First-principles data

Q: What does DFT-PBEsol give for RbZnAs (P63/mmc)?
A: The cell volume (6 atoms) is 165.9 Å³ and the volume per atom is 27.66 Å³.

Task: estimate the PET-OMat-S (machine-learned potential) result for Zr3Ru2Pt (P4/mmm).
Answer: cell volume 107.7 Å³ and number of atoms in the cell 6

Task: estimate the DFT-PBE result for Cs3AlF6 (Fm-3m).
Answer: cell volume 836.5 Å³ and number of formula units Z 4

Task: estimate the DFT-r2SCAN result for La2CuZn3Al4 (P-4m2).
Answer: cell volume 196.1 Å³ and number of atoms in the cell 10